First-principles data

At the r2SCAN+U+rVV10 and HSE06 level, C5H11MnNO6 [Cc] shows a vibrational frequency with the highest IR intensity of 3008 cm-1, an IR intensity of the most intense mode of 1545 km/mol, a sum of infrared (IR) band intensities of 10240 km/mol and a maximum polar LO phonon wavenumber of 3168 cm-1. At the DFT (PBEsol) level, MgPt2Al [I4/mmm] shows an atomic volume of 14.6 Å³/atom.